DFT results

| crystal | space group | method | absorption of a small sphere in water (400 to 700 nm) [μm²/μm³] | absorption of a small sphere in water (700 to 1350 nm) [μm²/μm³] |
|---|---|---|---|---|
| BaNiGe3 | Cmcm | DFT (r2SCAN) | 16 | 4.8 |
| SrPd2AuGe | P4/nmm | DFT (r2SCAN) | 21 | 5.6 |
| La2Pd6Cu | C2/m | DFT (r2SCAN) | 14 | 5.4 |
| Ca4AgZn | P4/mmm | DFT (r2SCAN) | 59 | 5.2 |
| KLi6O6Zr | #166 | DFT (r2SCAN) | 3.7 | 22 |
| Sc7Sn3N2 | I4/mmm | DFT (r2SCAN) | 16 | 6.4 |
| Mg3Rh3CuGa2 | P-62m | DFT (r2SCAN) | 18 | 5.0 |
| Ca2RhIrSi2 | Ibam | DFT (r2SCAN) | 23 | 6.1 |
| CoFe4Si | #123 | DFT (r2SCAN) | 13 | 3.9 |
| CsS8Ta4 | #166 | r2SCAN+rVV10 | 26 | 9.8 |
| AlNbNi6 | #123 | DFT (r2SCAN) | 11 | 2.3 |
| OPTi3 | #63 | DFT (r2SCAN) | 16 | 4.7 |
| Mg2Pt2Sn | #71 | DFT (r2SCAN) | 22 | 8.0 |
| ordered In0.5Ga2.5As2 | #160 | r2SCAN+rVV10 | 7.5 | 5.9 |
| Ta2Rh9Cu | P4/mmm | DFT (r2SCAN) | 9.1 | 3.0 |
| Al2SiZr | #139 | DFT (r2SCAN) | 8.3 | 4.5 |
| Cu2SrZn | #166 | DFT (r2SCAN) | 35 | 4.6 |
| AlCa2Sn2 | #12 | DFT (r2SCAN) | 12 | 5.3 |
| MgNi4Sn5 | #12 | DFT (r2SCAN) | 18 | 4.3 |
| Hf3Cu8 | Pnma | DFT (r2SCAN) | 17 | 4.3 |
| Ca3Cu2Ga4 | #12 | DFT (r2SCAN) | 21 | 5.2 |
| FeO6OsSr | #149 | r2SCAN+U | 8.5 | 1.9 |
| Al3Mo12Si | #47 | DFT (r2SCAN) | 9.2 | 3.4 |
| Ga4Pu | #74 | DFT (r2SCAN) | 9.3 | 2.7 |